Simulation summary

When BeHg₂ZnS₄ in P3m1, trigonal is calculated with MS-PBEl (remark: doubtful: it includes the strain energy of another functional's geometry), the ΔE_f is -0.39 eV per atom.